{"compound": "SrAgSb", "space_group": "No. 189", "method": "r2SCAN+rVV10", "elastic constant (C11) [GPa]": 80.1, "elastic constant (C12) [GPa]": 29.6, "elastic constant (C13) [GPa]": 37.9, "elastic constant (C33) [GPa]": 98.0, "elastic constant (C44) [GPa]": 39.2}
{"compound": "LiHoS2", "space_group": "R-3m", "method": "r²SCAN", "elastic constant (C11) [GPa]": 125, "elastic constant (C12) [GPa]": 33.1, "elastic constant (C13) [GPa]": 22.7, "elastic constant (C33) [GPa]": 80.6, "elastic constant (C44) [GPa]": 22.2, "elastic constant (C14) [GPa]": -5.8}
{"compound": "Y3Pd2Si3", "space_group": "No. 63", "method": "r²SCAN", "elastic constant (C44) [GPa]": 63.1, "elastic constant (C55) [GPa]": 65.0, "elastic constant (C66) [GPa]": 69.8}
{"compound": "TiRuP", "space_group": "No. 189", "method": "r²SCAN", "elastic constant (C11) [GPa]": 401, "elastic constant (C12) [GPa]": 160, "elastic constant (C13) [GPa]": 168, "elastic constant (C33) [GPa]": 337, "elastic constant (C44) [GPa]": 107}
{"compound": "Ni3InTe2", "space_group": "I4/mmm", "method": "r²SCAN", "elastic constant (C11) [GPa]": 117, "elastic constant (C12) [GPa]": 55.4, "elastic constant (C13) [GPa]": 56.1, "elastic constant (C33) [GPa]": 198, "elastic constant (C44) [GPa]": 37.2, "elastic constant (C66) [GPa]": 32.1}
{"compound": "PdAgGa4", "space_group": "No. 70", "method": "r²SCAN", "elastic constant (C44) [GPa]": 35.4, "elastic constant (C55) [GPa]": 49.5, "elastic constant (C66) [GPa]": 10.5}
{"compound": "Rb2MnTe2", "space_group": "No. 72", "method": "r2SCAN+rVV10", "elastic constant (C11) [GPa]": 29.5, "elastic constant (C12) [GPa]": 13.8, "elastic constant (C13) [GPa]": 12.4, "elastic constant (C22) [GPa]": 36.6, "elastic constant (C23) [GPa]": 7.0, "elastic constant (C33) [GPa]": 42.7}
{"compound": "Cu2C3S3", "space_group": "P-1", "method": "r²SCAN", "elastic constant (C11) [GPa]": 53.1, "elastic constant (C12) [GPa]": 41.8, "elastic constant (C13) [GPa]": 35.8, "elastic constant (C22) [GPa]": 177, "elastic constant (C23) [GPa]": 58.3, "elastic constant (C33) [GPa]": 192}